DFT (r2SCAN) predicts that Pd2B in No. 12 (on the lattice of Ni2B) has an e-ph coupling constant of 0.192 and an electronic mean free path ℓ at 300 K of 26.12 nm.